DFT results

| Crystal | Space group | Theory | Vibrational free energy (50 K) [meV/atom] | Vibrational free energy (100 K) [meV/atom] | Vibrational free energy (200 K) [meV/atom] | Vibrational free energy (298 K) [meV/atom] | Vibrational free energy (600 K) [meV/atom] | Vibrational free energy (1000 K) [meV/atom] |
|---|---|---|---|---|---|---|---|---|
| CN₂Zr₃ | Immm, No. 71 | DFT-r2SCAN | 64 | 63 | 55 | 40 | -43 | -210 |